First-principles data

r2SCAN and r2SCAN+rVV10 run on Mo2SeS3 in P3m1 finished: ε(0) = 12
PET-OMat-S (machine-learned potential) run on Zr₃Hf₂TiGe₂Si in Amm2 finished: enthalpy of formation = -0.7 eV atom⁻¹
r2SCAN meta-GGA run on Nb₂Cu₂GeSi in P4mm finished: bulk modulus = 186 GPa
r2SCAN meta-GGA run on Sr₃HfTi₂Pt₆ in Cmmm finished: enthalpy of formation = -0.9 eV atom⁻¹
LAK run on Zr2GeC in R-3m (remark: doubtful: it includes the strain energy of another functional's geometry) finished: enthalpy of formation = -0.8 eV atom⁻¹
r2SCAN meta-GGA run on CeHf₃O₈ in P1 finished: max. polar LO freq. = 751 cm^-1
r2SCAN shifted to the HSE06 gap run on Cd3(AsO4)2 in P-1 finished: direct absorption onset at α = 1 μm⁻¹ = 3.84 eV, calculated offset of the absorption onset above the band gap = 0.53 eV, direct absorption onset at α = 10 μm⁻¹ = 4.85 eV, direct absorption coefficient at 589 nm = 0.00 per μm, photovoltaic efficiency limit of a 0.5 μm film from direct optical transitions = 0.3 %
r2SCAN meta-GGA run on Sc₂OSe₂ in C2/m, T/K = 600 finished: lattice contribution to the thermal conductivity along a within one grain of size 100 nm = 2.0 W m⁻¹ K⁻¹, b-axis κph within one 100 nm crystallite = 4.1 W m⁻¹ K⁻¹, κL ∥ c (within one 100 nm grain) = 1.4 W m⁻¹ K⁻¹